{"compound": "Mg2Sn3Ge3O8", "space_group": "Pm", "method": "WC", "conventional cell volume (16 atoms) [Å³]": 231.8}
{"compound": "CmOI", "space_group": "P4/nmm", "method": "r2SCAN+rVV10", "conventional cell volume [Å³]": 147.7, "number of atoms in the cell": 6, "volume per atom [Å³]": 24.61}
{"compound": "Mg2Al", "space_group": "Pnma", "method": "EAM (force field)", "remark": "doubtful: it relaxed to a cell whose proportions differ from the given one's by over 8%", "conventional cell volume [Å³]": 256.3, "number of atoms in the cell": 12}
{"compound": "MoVC", "space_group": "I-42d", "method": "PET-MAD-S 1.6 (machine-learned potential)", "conventional cell volume (24 atoms) [Å³]": 286.8}
{"compound": "calcium iodide", "space_group": "R-3m", "method": "LDA", "conventional cell volume (hexagonal axes) [Å³]": 336.5, "number of atoms in the cell": 9}
{"compound": "ZrTi3Fe2Al6", "space_group": "R3m", "method": "EAM (force field)", "remark": "doubtful: it relaxed to a cell whose proportions differ from the given one's by over 8%", "conventional cell volume (hexagonal axes) [Å³]": 583.1, "number of formula units Z": 3}
{"compound": "Sc2ZrC2", "space_group": "P-3m1", "method": "r²SCAN", "conventional cell volume (5 atoms) [Å³]": 80.00}
{"compound": "WAs", "space_group": "I4_1md", "method": "SevenNet-0 (machine-learned potential)", "conventional cell volume (Z = 4) [Å³]": 132.8}
{"compound": "SrZnIn", "space_group": "C2/m", "method": "PET-OMAD-S (machine-learned potential)", "conventional cell volume (Z = 4) [Å³]": 307.1, "volume per atom [Å³]": 25.59}
{"compound": "Li3CrF6", "space_group": "P-31c", "method": "r2SCAN+U", "conventional cell volume (20 atoms) [Å³]": 202.2, "volume per atom [Å³]": 10.11}
{"compound": "D023 HfAl3", "space_group": "I4/mmm", "method": "PET-MAD-S 1.6 (machine-learned potential)", "conventional cell volume (16 atoms) [Å³]": 269.6, "volume per atom [Å³]": 16.85}
{"compound": "NaSrP", "space_group": "P-62m", "method": "GGA-PBEsol", "conventional cell volume (9 atoms) [Å³]": 222.3, "volume per atom [Å³]": 24.70}